Computed values

PBEsol predicts that ScHfIr2 in P4/mmm has a unit cell volume of 66.77 Å³, a number of atoms in the cell of 4 and a volume per atom of 16.69 Å³.
LDA predicts that MnCa2O3 in Immm has a unit cell volume (Z = 2) of 143.9 Å³.
optB88-vdW gives epsilon-tellurium tetraiodide a unit cell volume of 3398 Å³ and a number of atoms in the cell of 80.
PBE gives PtRb2S2 in Immm a unit cell volume of 272.4 Å³ and a number of formula units Z of 2.
r2SCAN+U predicts that denningite-type MnCuTe4O10 has a unit cell volume (64 atoms) of 985.0 Å³.
PBEsol predicts that TiHfSi2 in Cmmm has a unit cell volume of 125.5 Å³, a number of atoms in the cell of 8 and a volume per atom of 15.69 Å³.
revPBE predicts that Al8P3NAs4 in R3m has a unit cell volume (hexagonal axes, 48 atoms) of 1008 Å³.
r2SCAN gives PrCo2In in Pmma a unit cell volume (Z = 2) of 157.4 Å³.